crystal & symmetry & functional & result \\
\hline
BaCaPd2As2 & P-3m1 & r²SCAN & states at the Fermi level per eV per atom of its element (Ba 5d) 0.30; states at the Fermi level per eV per atom of its element (Ca 3d) 0.28; states at the Fermi level per eV per atom of its element (Pd 4d) 0.58; states at the Fermi level per eV per atom of its element (As 4s) 0.021; states at the Fermi level per eV per atom of its element (As 4p) 0.98 \\
YMg4Ir & Pmma & r²SCAN & states at the Fermi level per eV per atom of its element (Y 4d) 1.09; states at the Fermi level per eV per atom of its element (Ir 5d) 0.38 \\
AuZr6N4 & Cmcm & r²SCAN & states at the Fermi level per eV per atom of its element (Au 5d) 0.13; states at the Fermi level per eV per atom of its element (Zr 4d) 0.53; states at the Fermi level per eV per atom of its element (N 2p) 0.10 \\
Co6RhPt & P-6m2 & r²SCAN & states at the Fermi level per eV per atom of its element (Co 3d) 0.80; states at the Fermi level per eV per atom of its element (Rh 4d) 0.56; states at the Fermi level per eV per atom of its element (Pt 5d) 0.28 \\
PdAu2Sn6 & C2/m & r²SCAN & states at the Fermi level per eV per atom of its element (Pd 4d) 0.23; states at the Fermi level per eV per atom of its element (Au 5d) 0.077; states at the Fermi level per eV per atom of its element (Sn 5s) 0.079; states at the Fermi level per eV per atom of its element (Sn 5p) 0.33 \\
Mg3Pd4 & R-3 & r²SCAN & states at the Fermi level per eV per atom of its element (Pd 4d) 0.23 \\
Mg5PdAg2 & Pbam & r²SCAN & states at the Fermi level per eV per atom of its element (Pd 4d) 0.13; states at the Fermi level per eV per atom of its element (Ag 4d) 0.026 \\
HfZr2Ni3PdAs4 & Pm & r²SCAN & states at the Fermi level per eV per atom of its element (Hf 5d) 0.19; states at the Fermi level per eV per atom of its element (Zr 4d) 0.21; states at the Fermi level per eV per atom of its element (Ni 3d) 0.16; states at the Fermi level per eV per atom of its element (Pd 4d) 0.064; states at the Fermi level per eV per atom of its element (As 4s) 0.005; states at the Fermi level per eV per atom of its element (As 4p) 0.061 \\
MgPdPt14 & P4/mmm & r²SCAN & states at the Fermi level per eV per atom of its element (Pd 4d) 1.58; states at the Fermi level per eV per atom of its element (Pt 5d) 1.49 \\
Cu7GaAl4 & P-1 & r²SCAN & states at the Fermi level per eV per atom of its element (Cu 3d) 0.062; states at the Fermi level per eV per atom of its element (Ga 4s) 0.041; states at the Fermi level per eV per atom of its element (Ga 4p) 0.31; states at the Fermi level per eV per atom of its element (Al 3p) 0.21 \\
Sc6GeSb2Te3 & C2/m & r²SCAN & states at the Fermi level per eV per atom of its element (Te 5p) 0.064 \\
Ti3Cu4Ge4 & Immm & r²SCAN & states at the Fermi level per eV per atom of its element (Ti 3d) 0.99; states at the Fermi level per eV per atom of its element (Cu 3d) 0.076; states at the Fermi level per eV per atom of its element (Ge 4s) 0.010; states at the Fermi level per eV per atom of its element (Ge 4p) 0.13 \\
HfZrNi & Cm & r²SCAN & states at the Fermi level per eV per atom of its element (Hf 5d) 0.87; states at the Fermi level per eV per atom of its element (Zr 4d) 0.95; states at the Fermi level per eV per atom of its element (Ni 3d) 0.39 \\
La8Ir5Pt & I-4 & r²SCAN & states at the Fermi level per eV per atom of its element (La 5d) 0.50; states at the Fermi level per eV per atom of its element (La 4f) 0.054; states at the Fermi level per eV per atom of its element (Ir 5d) 0.17; states at the Fermi level per eV per atom of its element (Pt 5d) 0.079 \\
Ru2ZnSn & Fm-3m & r²SCAN & states at the Fermi level per eV per atom of its element (Ru 4d) 1.50; states at the Fermi level per eV per atom of its element (Zn 3d) 0.041; states at the Fermi level per eV per atom of its element (Sn 5s) 0.023; states at the Fermi level per eV per atom of its element (Sn 5p) 0.16 \\
SrAuBi2 & Cmcm & r2SCAN+rVV10 & states at the Fermi level per eV per atom of its element (Sr 4d) 0.21; states at the Fermi level per eV per atom of its element (Au 5d) 0.067; states at the Fermi level per eV per atom of its element (Bi 6s) 0.033; states at the Fermi level per eV per atom of its element (Bi 6p) 0.36 \\